crystal & space group & case & theory & remark & result & observed \\
\hline
Ba4La3F17 & P1 & Zr on La's site, site 1a at 0.2 0.89 0.35, in the growth that favours it most & r²SCAN with HSE06 band edges & - & formation energy with Fermi level at valence band top (charge +1) -5.62 eV; formation energy with Fermi level at valence band top (charge 0) 0.77 eV; formation energy with Fermi level at valence band top (charge -2) 15.53 eV; formation energy with Fermi level at valence band top (charge -3) 23.34 eV & - \\
Hg3AsS4Cl & No. 186 & - & revPBE & it relaxed far from the starting structure & lattice constant a 7.587 Å; lattice constant c 13.637 Å & a = 7.451, c = 9.003 Å (hexagonal) \\